| Crystal | Space group | Theory | Remark | Result |
|---|---|---|---|---|
| cubic AgCoCr$_4$Se$_8$ | F$\bar{4}$3m | r2SCAN meta-GGA | metallic, and in good metals electrons carry most of the heat | ratio of bulk modulus to shear modulus 3.25; longitudinal elastic wave velocity (v$_l$) 4.28 km/s; sound velocity v$_T$ (shear mode) 2.00 km/s; average sound velocity 2.25 km/s; θ$_{Debye}$ 243 K; κ$_{ph}$,min 0.60 W/m-K |
| rhombohedral AuIrS$_2$ | R$\bar{3}$m | DFT (PBEsol) | without LO-TO splitting | top zone-centre optical mode 462 cm-1 |
| tetragonal VPtGa$_2$ | P4/mmm | HSE06 hybrid DFT | - | elastic Debye temperature θ$_D$ 319.2 K |
| orthorhombic Co$_2$PdSb$_2$ | Immm | r2SCAN meta-GGA | - | maximum on-site magnetic moment 1.59 μ_B; μ$_{0M}$ 0.36 T; magnitude of the spin polarization at the Fermi level 48 % |